LDA predicts that Li2Ti2O5 [P2/m] has a volume of the conventional unit cell (18 atoms) of 167.4 Å³.
r2SCAN+SOC predicts that NaAg2ScCl6 [R3] has a volume of the conventional unit cell (hexagonal axes) of 717.6 Å³ and a number of formula units Z of 3.
SCAN gives TiAg2In [Fm-3m, no. 225] a volume of the conventional unit cell (16 atoms) of 282.4 Å³.
r2SCAN predicts that magnesium fluorozirconate (MgZrF6) [Fm-3m, no. 225] has a volume of the conventional unit cell (Z = 4) of 508.1 Å³ and a volume per atom of 15.88 Å³.
r2SCAN predicts that TlCu2TeSe [I4mm] has a volume of the conventional unit cell of 231.4 Å³, a number of formula units Z of 2 and a volume per atom of 23.14 Å³.
MACE-MPA-0 (machine-learned potential) gives Li3MoO3F3 [R3, no. 146] a volume of the conventional unit cell (hexagonal axes, 30 atoms) of 330.4 Å³.
PET-OMAD-S (machine-learned potential) predicts that RuGe [Pm-3m, no. 221] has a volume of the conventional unit cell (Z = 1) of 26.91 Å³.
r2SCAN gives NaLi2PS4 [Pna21, no. 33] a volume of the conventional unit cell of 719.0 Å³ and a number of atoms in the cell of 32.
PET-MAD-S 1.6 (machine-learned potential) predicts that W4Al2CN [P-3m1, no. 164] has a volume of the conventional unit cell of 102.5 Å³ and a number of atoms in the cell of 8.
r2SCAN predicts that Co5PdAl6 [Cmmm, no. 65] has a volume of the conventional unit cell (24 atoms) of 285.1 Å³.
r2SCAN predicts that L12 Ni3Ge [Pm-3m] has a volume of the conventional unit cell of 44.08 Å³ and a number of atoms in the cell of 4.
r2SCAN+D4 gives lithium tetraselenophosphate (Li3PSe4) [I-42m, no. 121] a volume of the conventional unit cell (Z = 2) of 362.3 Å³.
HSE06 gives Sb4N6Se [Pnnm, no. 58] a volume of the conventional unit cell (Z = 2) of 474.7 Å³.
LDA gives NbMoC2 [P-6m2, no. 187] a volume of the conventional unit cell of 42.63 Å³, a number of atoms in the cell of 4 and a volume per atom of 10.66 Å³.
r2SCAN+U+rVV10 gives Cs2LiMoCl6 [Imm2, no. 44] a volume of the conventional unit cell of 1094 Å³ and a number of atoms in the cell of 40.
r2SCAN+D3(BJ) predicts that LaBiO2I2 [P4mm, no. 99] has a volume of the conventional unit cell of 152.8 Å³, a number of formula units Z of 1 and a volume per atom of 25.47 Å³.
r2SCAN predicts that V5Au [Cmmm] has a volume of the conventional unit cell of 165.9 Å³ and a number of atoms in the cell of 12.
PET-OMAD-S (machine-learned potential) gives MgCd3ZnS3Se2 [Cm, no. 8] a volume of the conventional unit cell of 487.5 Å³ and a number of formula units Z of 2.
PBE predicts that Sc2TiCrC4 [Immm, no. 71] has a volume of the conventional unit cell of 173.3 Å³, a number of atoms in the cell of 16 and a volume per atom of 10.83 Å³.
r2SCAN predicts that KIr2F11 [I4/mcm] has a volume of the conventional unit cell (56 atoms) of 955.9 Å³.
AM05 predicts that Tl2Na3Ag3Se4 [Cm] has a volume of the conventional unit cell (24 atoms) of 637.5 Å³.
PBEsol gives Sr4Au4AsPBi2 [P3m1, no. 156] a volume of the conventional unit cell of 315.9 Å³, a number of atoms in the cell of 12 and a volume per atom of 26.33 Å³.
PBE predicts that Ru11Pt [Pmm2, no. 25] has a volume of the conventional unit cell of 166.8 Å³ and a number of atoms in the cell of 12.
LDA gives CdZnSc4O8 [F-43m, no. 216] a volume of the conventional unit cell (56 atoms) of 671.9 Å³ and a volume per atom of 12.00 Å³.
SevenNet-l3i5 (machine-learned potential) gives MgAgZnPb [F-43m] a volume of the conventional unit cell of 352.5 Å³ and a number of atoms in the cell of 16.
PBE gives AgBiO2 [R-3m, no. 166] a volume of the conventional unit cell (hexagonal axes) of 227.4 Å³ and a number of formula units Z of 3.
r2SCAN+U predicts that pyrochlore manganese pyroantimonate has a volume of the conventional unit cell of 1050 Å³, a number of atoms in the cell of 88 and a volume per atom of 11.93 Å³.
r2SCAN+rVV10 predicts that Ba2PbCeO6 [P21/c, no. 14] has a volume of the conventional unit cell (20 atoms) of 325.4 Å³ and a volume per atom of 16.27 Å³.
r2SCAN+D3(BJ)-ATM predicts that RbTlS [R3m, no. 160] has a volume of the conventional unit cell (hexagonal axes, Z = 3) of 301.5 Å³.
LDA gives InScSe3 [P63/mmc, no. 194] a volume of the conventional unit cell of 255.2 Å³, a number of atoms in the cell of 10 and a volume per atom of 25.52 Å³.
SevenNet-0 (machine-learned potential) predicts that Hf2ZrTiO8 [I-42m, no. 121] has a volume of the conventional unit cell (24 atoms) of 268.5 Å³.
r2SCAN gives NiZnAs [P4/nmm, no. 129] a volume of the conventional unit cell (6 atoms) of 85.93 Å³.